Simulation summary

When Ag<sub>2</sub>BiIO<sub>6</sub> (C2/m) is calculated with r2SCAN+rVV10, the V/N is 13 Å3/atom.